First-principles data

Within r²SCAN, PbBiMnO4 [Pbam, #55] is found to have a magnetization M of 0.00 μ_B/atom.
Ge2O3Se [C2, #5] was studied in r²SCAN+rVV10, where its formation energy from the elements equals -1.34 eV atom⁻¹.
CuCoCrO4 [P4122] (at 300 K) was studied in r²SCAN+U, where its lattice thermal conductivity along the a axis equals 7.7 W/mK, its b-direction phonon thermal conductivity k_ph equals 7.7 W/mK and its c-axis phonon thermal conductivity k_ph equals 6.5 W/mK.
Within HSE06, electrons in Ba2DyBiO6 [Fm-3m, #225] is found to have a Seebeck coefficient (1e+18 cm⁻³ doping, 300 K) of -414 μV K⁻¹, a Seebeck coefficient (1e+19 cm⁻³ doping, 300 K) of -236 μV K⁻¹, a Seebeck coefficient (1e+20 cm⁻³ doping, 300 K) of -119 μV K⁻¹ and a Seebeck coefficient (1e+21 cm⁻³ doping, 300 K) of -34 μV K⁻¹.
Within HSE06, GdIrCl6 [C2, #5] is found to have a calculated E_g (monolayer) of 3.96 eV.
a-N55Si45 (2.805 g/cm3) was studied in r²SCAN+rVV10 (remark: a learned potential made the glass), where its site-averaged N Born charge equals -2.55 e and its site-averaged Si Born charge equals 3.12 e.
Mn2PdI6 [P-31m, #162] was studied in r²SCAN+U+rVV10, where its formation energy relative to the convex hull equals 39 meV per atom, its ρ equals 5.48 g/cm^3 and its DFT+SOC formation energy equals -0.600 eV atom⁻¹.
Within r²SCAN with independent particles and r²SCANh's gap, Ba3Ta2O5N2 [Cmc21, #36] (gap: own, wavelength: 589, thickness: 500) is found to have a spread in the absorption edge across light polarizations of 1.35 eV, an abs. coeff. (589 nm) of 0.00 per μm, a maximum theoretical power conversion efficiency (PCE) of a solar absorber layer 500 nm thick of 11.9 % and an independent-particle electronic dielectric constant of 5.31.